At the r2SCAN level, TaZn₂N₃ in Cmc2₁ shows a rms displacement at 298 K (Zn, a) of 0.082 Å, a rms displacement at 298 K (Zn, b) of 0.079 Å, a rms displacement at 298 K (Zn, c) of 0.084 Å, a rms displacement at 298 K (Ta, a) of 0.061 Å, a rms displacement at 298 K (Ta, b) of 0.059 Å and a rms displacement at 298 K (Ta, c) of 0.066 Å.